Computed values

1. CdBiS2Br in C2/m: GGA-PBEsol unit cell volume (20 atoms) 485.4 Å³
2. Ca₃Zn in Pm3̄m: r²SCAN unit cell volume 129.7 Å³, number of atoms in the cell 4
3. Rb₂VI₃F in Immm: HSE unit cell volume 484.6 Å³, number of formula units Z 2
4. ZrPdNiAl in P6̄m2: TM unit cell volume 125.2 Å³, number of atoms in the cell 8
5. Zn₈TeSe₂S₅ in I4̄: r²SCAN unit cell volume 682.9 Å³, number of atoms in the cell 32
6. Ta₄SiB₄ in Immm: r²SCAN unit cell volume (18 atoms) 204.3 Å³, volume per atom 11.35 Å³
7. Rh₆CuAg₇ in Amm2: GGA-PBEsol unit cell volume 418.1 Å³, number of formula units Z 2, volume per atom 14.93 Å³
8. NbAl₅ in P6₃22: r²SCAN unit cell volume (Z = 2) 192.3 Å³
9. Zr₆Mn₂Au in Immm: r²SCAN unit cell volume 740.2 Å³, number of atoms in the cell 36, volume per atom 20.56 Å³
10. Mg₂Hf₂Pd in I4/mmm: PET-OMAD-S (machine-learned potential) unit cell volume 197.8 Å³, number of atoms in the cell 10, volume per atom 19.78 Å³
11. Hf2ZrV3Al3 in R-3m: r²SCAN unit cell volume (hexagonal axes) 928.3 Å³, number of atoms in the cell 54
12. Na₂NiPd₂Se₄ in Fmmm: vdW-DF3-opt2 unit cell volume (36 atoms) 781.6 Å³